Simulation summary

Calculations on filled skutterudite Fe₄TbP₁₂ with r²SCAN yield a K0 of 167 GPa.